Calculations on Na2CoGeO4 (space group Pmn21) (at 300 K) with r2SCAN+U yield a κph ∥ a of 14 W m⁻¹ K⁻¹, a LTC along the b-axis of 6.1 W m⁻¹ K⁻¹ and a κL along c of 9.5 W m⁻¹ K⁻¹.
Calculations on C16H12Br2N4O (space group Fdd2) with r2SCAN+rVV10 yield a CBM effective mass of 8.80 mₑ.
With HSE06, we obtain for MnBr2·2H2O (space group C2/m) a calculated band-gap energy of 4.8 eV.
Calculations on Sr on Sc's site in Sr3Sc2O6 (space group I4/mmm) (in the growth that favours it most) with r2SCAN with HSE06 band edges yield a defect formation enthalpy with the Fermi energy at midgap of 1.34 eV.
With r²SCAN, we obtain for Ca₆CuAg₂ (space group Immm) a Drude plasma frequency of 2.57 eV, an rms electron group velocity at EF of 3.08 ×10⁵ m/s, a product of electrical resistivity ρ and carrier mean free path λ of 25.0 ×10⁻¹⁶ Ω m², a lowest free-carrier plasma energy of 2.51 eV, a plasma frequency along the direction where it is highest of 2.67 eV and a ρλ product along the best axis of 23.4 ×10⁻¹⁶ Ω m².
With r²SCAN, we obtain for Ca3YAu4 (space group Im-3m) an intensity reflection coefficient at 450 nm of 43 %, an intensity reflection coefficient at 550 nm of 37 %, an intensity reflection coefficient at 633 nm of 59 % and an intensity reflection coefficient at 650 nm of 62 %.
With HSE06, we obtain for C₆H₁₄F₂MoN₂O₄ (space group C2/c) a calculated min. direct gap of 4.36 eV and a calculated band-gap energy (incl. SOC) of 4.35 eV.
With r²SCAN, we obtain for LaY₂Ir₂PtZn₃ (space group Amm2) a volume per atom of 20 Å³ per atom.
Calculations on ZrNbMo (space group Imma) with SevenNet-0 (machine-learned potential) yield a volume per atom of 20 Å³ per atom.
With r2SCAN+D4, we obtain for InGa₅Se₅S (space group Cm) (remark: doubtful: it includes the strain energy of another functional's geometry) a ΔEf of -0.7 eV per atom.
With r²SCAN, we obtain for CaAgInF₆ (space group P4₂nm) an effective hole mass parallel to the ab plane of 3.4 mₑ.
With r²SCAN, we obtain for Hf2NiAl3 (space group R-3m) a volume per atom of 16 Å³ per atom.
With r²SCAN, we obtain for Ag₇In₂Ga₂ (space group C2/m) a zz component of the In electric-field-gradient tensor in its principal axis system of -12.1 ×10²¹ V/m², an asymmetry parameter of the electric field gradient at In of 0.09, an In quadrupolar coupling constant CQ (absolute value) of 226 MHz, a highest-frequency In NQR line of 37.7 MHz, a zz component of the Ga electric-field-gradient tensor in its principal axis system of -12.4 ×10²¹ V/m² and an asymmetry parameter of the electric field gradient at Ga of 0.14.
With HSE06, we obtain for PbAl₂Cl₈ (space group C2/c) a calculated band-gap energy of 5.3 eV.
Calculations on Ta₂Fe₅SiB₂ (space group P4/mbm) with r²SCAN yield a real part of the dielectric function at 633 nm of 18 and an imaginary dielectric function ε2(633 nm) of 23.
With r2SCAN+rVV10 with HSE06 band edges, we obtain for Cu₂ZnGeTe₄(001) contacted by VP(101̄0) (remark: this method failed a lab check: a barrier's change between two metals on one substrate) an n-SBH of 0.14 eV and a p-SBH of 0.25 eV.
Calculations on Na₃Np₃HfS₈ (space group R3̄m) with r²SCAN yield a ΔEf of -1.9 eV per atom.
Calculations on Pd₃PtBi₄ (space group Cm) with r²SCAN yield a density of 13 g/cc.
Calculations on MnAu (space group P4/mmm) with LDA+SOC yield a magnetic moment of 0.0 μ_B/atom.
Calculations on Beᵢ migration in ZnO (q = +2) with CCSD(T) embedded in RPA+ (remark: this method missed its lab check) yield a ΔEm for migration in the (0 0 1) plane of 0.73 eV.
As measured, Cd4GeS6 (Cc) has a band gap of 2.52 eV. Calculations on Cd₄GeS₆ (space group Cc) with HSE06 yield a calculated min. direct gap of 2.43 eV and a calculated band-gap energy (incl. SOC) of 2.43 eV.
In experiments on Te (P3121), the bulk modulus is 23 GPa (298 K). With MACE-MPA-0 (machine-learned potential), we obtain for Te (space group Pm3̄m) a bulk modulus B of 42 GPa.
With r2SCAN and r2SCAN+rVV10, we obtain for HgZn3Te4 (space group Pmn21) (remark: signs depend on the cell's orientation) a linear EO (Pockels) coefficient r33 of -6.76 pm/V, a linear EO (Pockels) coefficient r13 of 3.36 pm/V, a linear EO (Pockels) coefficient r23 of 3.05 pm/V, a linear EO (Pockels) coefficient r51 of 3.00 pm/V and a linear EO (Pockels) coefficient r42 of 2.81 pm/V.
Calculations on Rb₃LaO₃ (space group Imma) with r²SCAN yield an electron effective mass along c of 0.48 mₑ, an effective mass of electrons along the crystallographic b axis of 0.54 mₑ and an effective mass of electrons along the crystallographic a axis of 0.56 mₑ.
With r2SCAN+U, we obtain for CsMnPO₄ (space group Pna2₁) an average net Bader charge per Cs atom of 0.90 e, an average net Bader charge per Mn atom of 1.55 e, an average net Bader charge per P atom of 3.88 e and an average net Bader charge per O atom of -1.58 e.
Calculations on Y6IrBr10 (space group P-1) with r2SCAN+rVV10 shifted to the HSE06 gap yield a long-wavelength refractive index of 2.62, a clamped-ion dielectric permittivity ε(∞) of 6.87, a refractive index at a wavelength of 589 nm of 2.45, a long-wavelength birefringence of 0.291, a birefringence at a wavelength of 589 nm of 0.430 and a photon energy at which the direct absorption coefficient reaches 1 μm⁻¹ of 0.58 eV.
With r²SCAN, we obtain for YIrZn (space group Pnma) an interband imaginary permittivity ε″ at 0.5 eV of 45, an interband imaginary permittivity ε″ at 0.75 eV of 30, an interband imaginary permittivity ε″ at 1 eV of 33, an interband imaginary permittivity ε″ at 1.25 eV of 35, an interband imaginary permittivity ε″ at 1.5 eV of 27 and an interband imaginary permittivity ε″ at 2 eV of 25.
With r2SCAN with spin–orbit coupling, we obtain for electrons in CaSn5Se6 (space group C2/m) (remark: The undoped crystal's own electrons and holes change the coefficient by 10 μV/K or more up to 10¹⁹ per cm³ at 600 K and up to 10¹⁹ at 900 K, and the second set's often at heavier doping and lower temperature too. Those values hang on the gap, and on giving electrons and holes the same relaxation time. r2SCAN usually makes a gap too narrow. HSE06 gives these bands a gap of 0.35 eV) a maximum PF/τ at 300 K of 7.5 ×10¹⁰ W/(m K² s), a maximum PF/τ at 600 K of 25 ×10¹⁰ W/(m K² s) and a maximum PF/τ at 900 K of 45 ×10¹⁰ W/(m K² s).
Calculations on PON (space group Cc) with r²SCAN yield a conduction-band effective mass 9° off the bc-plane normal of 0.70 mₑ, an effective mass of electrons along the crystallographic b axis of 0.99 mₑ and a me* at 9° from c of 1.2 mₑ.
Calculations on monoclinic MoO₂(010) deposited on LaPt₂(111) with r2SCAN+rVV10 yield a separation work of 3.02 J/m^2, a shortest film–substrate distance of 2.24 Å and a contact potential across the interface of 2.74 eV.
With r²SCAN, we obtain for Ni₁₂ZnGa₃ (space group P4/mmm) a zz component of the Zn electric-field-gradient tensor in its principal axis system of 0.34 ×10²¹ V/m², an asymmetry parameter of the electric field gradient at Zn of 0.00, a Zn quadrupolar coupling constant CQ (absolute value) of 1.00 MHz and a highest-frequency Zn NQR line of 0.300 MHz.
Calculations on Ca3CuAu6Ge4 (space group Imm2) with r²SCAN yield an elastic stiffness C44 of 36.4 GPa, an elastic stiffness C55 of 34.1 GPa and an elastic stiffness C66 of 17.6 GPa.